DFT results

WC-type TeZr, chlorine-for-tellurium substitution (Cl_Te), 1 out of 18 by HSE06 hybrid DFT → substitution energy 1.16 eV
monoclinic I₆Pb₅S₂ [C2/m, #12] by HSE06 hybrid DFT → calculated smallest valence-to-conduction band gap at the same k-point 2.459 eV; vs experiment: optical gap 2.0 eV (approximate value, reflection spectra)
AgPb2ClBr4 [C2/m], In substituting for Pb, 1 in 6 by vdW-DF-cx (remark: doubtful: it includes the strain energy of another functional's geometry) → substitution energy 1.24 eV
tetragonal GeMg₂Pt₉ [P4/mmm, #123] by r2SCAN meta-GGA → CIE L* 84, CIE 1976 a* coordinate -3, CIELAB b* 2, C* value in CIELAB color space 4